Calculations on the hexagonal Ti₂AlC (0001)/rhombohedral Al₂O₃ (0001) interface with r2SCAN+rVV10 (remark: this method failed a lab check: work of separation) yield a W_sep of 1.74 J m-2.
With r2SCAN+rVV10, we obtain for the CrB-type TaB (010)/hexagonal InGaO₃ (101̄0) interface (remark: this method failed a lab check: work of separation) a W_sep of 2.93 J m-2.